Computed values

r²SCAN+rVV10 predicts that a-Si0.8Al0.2O1.9 (remark: a learned potential made the glass; this method failed its lab check; its conductivities tend to be low) has a κAF at 300 K of 0.950 W m-1 K-1 and a thermal diffusivity D at T = 300 K of 0.553 mm²/s.